First-principles data

formula	space group	theory	result
Ag2 La1 Sc2	P4/mbm	DFT (r2SCAN)	field gradient Vzz (La) 11.9 ×10²¹ V/m²; field gradient's asymmetry (La) 0.00; quadrupole coupling size (La) 59.4 MHz; highest NQR line (La) 12.7 MHz; field gradient Vzz (Sc) 2.21 ×10²¹ V/m²; field gradient's asymmetry (Sc) 0.04
Ce2 Fe17 N3	R-3m	DFT (r2SCAN)	field gradient Vzz (N) -2.67 ×10²¹ V/m²; field gradient's asymmetry (N) 0.12; quadrupole coupling size (N) 1.32 MHz; highest NQR line (N) 1.03 MHz
BaSr4Fe5O15	Cmmm	r2SCAN+U	field gradient Vzz (Ba) -3.13 ×10²¹ V/m²; field gradient's asymmetry (Ba) 0.44; quadrupole coupling size (Ba) 17.9 MHz; highest NQR line (Ba) 9.23 MHz
C3 Cr2 Tm2	C2/m	DFT (r2SCAN)	field gradient Vzz (Cr) 1.64 ×10²¹ V/m²; field gradient's asymmetry (Cr) 0.61; quadrupole coupling size (Cr) 5.95 MHz; highest NQR line (Cr) 3.16 MHz
Ag1 Pb1 Y1	P-62m	DFT (r2SCAN)	field gradient Vzz (Y) 3.36 ×10²¹ V/m²; field gradient's asymmetry (Y) 0.79; field gradient Vzz (Ag) -0.83 ×10²¹ V/m²; field gradient's asymmetry (Ag) 0.13
VPO4·H2O	C2/c	r2SCAN+U	field gradient Vzz (V) 3.98 ×10²¹ V/m²; field gradient's asymmetry (V) 0.84; quadrupole coupling size (V) 5.00 MHz; highest NQR line (V) 0.990 MHz; field gradient Vzz (H) 2.53 ×10²¹ V/m²; field gradient's asymmetry (H) 0.07
Ag1 Ca2 Sb2	C2/m	r2SCAN+rVV10	field gradient Vzz (Ag) 6.16 ×10²¹ V/m²; field gradient's asymmetry (Ag) 0.86
TlTh2(PO4)3	C2/c	DFT (r2SCAN)	field gradient Vzz (Tl) 10.5 ×10²¹ V/m²; field gradient's asymmetry (Tl) 0.16; field gradient Vzz (Th) -24.8 ×10²¹ V/m²; field gradient's asymmetry (Th) 0.63; quadrupole coupling size (Th) 1862 MHz; highest NQR line (Th) 524 MHz
Al1 Ga1 P2 S8	P222	r2SCAN+rVV10	field gradient Vzz (Ga) -3.24 ×10²¹ V/m²; field gradient's asymmetry (Ga) 0.61; quadrupole coupling size (Ga) 13.4 MHz; highest NQR line (Ga) 7.11 MHz; field gradient Vzz (Al) -1.25 ×10²¹ V/m²; field gradient's asymmetry (Al) 0.39
Ir4 Mg3 Sn1	Pmmm	DFT (r2SCAN)	field gradient Vzz (Sn) 5.95 ×10²¹ V/m²; field gradient's asymmetry (Sn) 0.42
Ag2 Ca1 Ge1 Se4	I222	r2SCAN+rVV10	field gradient Vzz (Ge) 0.96 ×10²¹ V/m²; field gradient's asymmetry (Ge) 0.33; quadrupole coupling size (Ge) 4.53 MHz; highest NQR line (Ge) 0.748 MHz; field gradient Vzz (Se) 28.9 ×10²¹ V/m²; field gradient's asymmetry (Se) 0.50
Pt5 Rh1 V2	Amm2	DFT (r2SCAN)	field gradient Vzz (Rh) 3.53 ×10²¹ V/m²